{"compound": "Sn2VF6", "space_group": "C2/m", "method": "r2SCAN+U+rVV10", "V–F nearest-neighbor distance [Å]": 2.07, "Sn–F nearest-neighbor distance [Å]": 2.17}
{"compound": "Pd3P on AlGaN2(0001)", "method": "DFT-r2SCAN", "interface energy [J/m²]": 1.31}
{"compound": "Mg2ScNbN4", "space_group": "P2/m", "method": "r2SCAN + spin-orbit coupling", "remark": "The undoped crystal's own electrons and holes change the coefficient by 10 μV/K or more up to 10¹⁸ per cm³ at 600 K and up to 10¹⁹ at 900 K, and the second set's often at heavier doping and lower temperature too. Those values, of which some even have their sign reversed, hang on the gap, and on giving electrons and holes the same relaxation time. r2SCAN usually makes a gap too narrow. HSE06 gives these bands a gap of 1.08 eV", "relaxation-time-normalized electrical conductivity of the undoped crystal along its most conductive axis at 300 K [×10¹⁸ per Ω m s]": 7.4e-05, "relaxation-time-normalized electrical conductivity of the undoped crystal along its most conductive axis at 600 K [×10¹⁸ per Ω m s]": 0.042, "relaxation-time-normalized electrical conductivity of the undoped crystal along its most conductive axis at 900 K [×10¹⁸ per Ω m s]": 0.47, "second-highest principal conductivity over scattering time at 300 K without doping [×10¹⁸ per Ω m s]": 4.8e-05, "second-highest principal conductivity over scattering time at 600 K without doping [×10¹⁸ per Ω m s]": 0.030, "second-highest principal conductivity over scattering time at 900 K without doping [×10¹⁸ per Ω m s]": 0.34}
{"compound": "triclinic Mo2Ag2O7", "method": "DFT-r2SCAN", "bulk modulus B [GPa]": 51.0}
{"compound": "C8H11Cl2N3O4", "space_group": "P-1", "method": "r2SCAN+rVV10 shifted to the HSE06 gap", "absorption threshold for vertical transitions at α = 1 μm⁻¹ [eV]": 4.87, "theoretical onset–gap separation (E_onset − E_gap) [eV]": 0.08, "absorption threshold for vertical transitions at α = 10 μm⁻¹ [eV]": 5.08, "absorption coefficient at 589 nm from direct transitions [per μm]": 0.00, "theoretical maximum power conversion efficiency of a 0.5 μm thick solar cell from direct absorption [%]": 0.0}
{"compound": "LiPuHfS4 (lithium plutonium hafnium sulfide)", "space_group": "Imma", "method": "DFT-r2SCAN", "net magnetization [μB/atom]": 0.7}
{"compound": "Cu-Ag-Au compound CuAg2Au8", "space_group": "C2/m", "method": "DFT-r2SCAN", "interband contribution to ε_2 at 0.5 eV": 69, "interband contribution to ε_2 at 0.75 eV": 22, "interband contribution to ε_2 at 1 eV": 8.5, "interband contribution to ε_2 at 1.25 eV": 4.4, "interband contribution to ε_2 at 1.5 eV": 2.6, "interband contribution to ε_2 at 2 eV": 2.8}
{"compound": "Sn2OF2", "space_group": "C2/m", "method": "rVV10", "lowest optical phonon frequency at Γ (imaginary shown as negative) [cm⁻¹]": 48.99}
{"compound": "wurtzite CdS", "space_group": "P63mc", "method": "RPBE", "maximum phonon frequency at Γ with the non-analytical term correction [cm⁻¹]": 270, "experiment": "zone-centre LO phonon = 304 cm⁻¹ (wurtzite)"}
{"compound": "Hf-Mn-Au compound HfMnAu4", "space_group": "P4/mmm", "method": "DFT-r2SCAN", "bare intraband plasma frequency ħω_p [eV]": 4.48, "lowest principal unscreened plasma frequency [eV]": 3.80, "lowest plasmon energy [eV]": 10.44, "solar absorptance α_s (opaque) [%]": 48, "fraction of daylight transmitted by a 10-nm-thick film [%]": 28, "hyperbolic window width [eV]": 0.00}
{"compound": "CsHTe3", "space_group": "P21", "method": "DFT-PBEsol", "bulk modulus K [GPa]": 7}
{"compound": "NiAs-type BaO", "space_group": "P63/mmc", "method": "DFT-PBEsol", "remark": "doubtful", "m_h* (harmonic average over directions) [mₑ]": 1.099}
{"compound": "Cs3PS3", "space_group": "R3m", "method": "DD-RSH-CAM", "theoretical minimum vertical band gap [eV]": 4.440}
{"compound": "ordered In0.125Ga0.875Sb", "space_group": "F-43m", "method": "DFT-PBEsol", "enthalpy of formation [eV atom⁻¹]": -0.1}
{"compound": "UNpCl6", "space_group": "R-3", "method": "r2SCAN+U shifted to the HSE06 gap", "theoretical onset–gap separation (E_onset − E_gap) [eV]": 0.03, "absorption threshold for vertical transitions at α = 10 μm⁻¹ [eV]": 2.91, "absorption coefficient at 589 nm from direct transitions [per μm]": 0.00, "theoretical maximum power conversion efficiency of a 0.5 μm thick solar cell from direct absorption [%]": 5.3}
{"compound": "RbBaUO4", "space_group": "I4mm", "method": "r2SCAN+U", "Bader volume averaged over Rb sites [Å³]": 24.8, "Bader volume averaged over Ba sites [Å³]": 26.6, "Bader volume averaged over U sites [Å³]": 15.1, "Bader volume averaged over O sites [Å³]": 16.2}